Compound, Symmetry, Method, Result
film of tetragonal NbP(001) on trigonal SiO2(01-11), -, r2SCAN+rVV10, shortest interatomic distance across the interface 2.20 angstrom
InSb2Se, "R3m, rhombohedral", r2SCAN+rVV10, bulk modulus 36 GPa
FrCl (francium chloride), "Pm-3m, cubic", r2SCAN+rVV10, shear modulus of elasticity 12.5 GPa; elastic modulus (E) 31.2 GPa; Poisson's ratio σ 0.25; theoretical density 5.91 g/cc; bulk modulus (K) 20.9 GPa; universal anisotropy index A^U 0.05
TiNbO4, "C2/m, monoclinic", r2SCAN+U, paramagnetic Curie temperature θ_p -92 K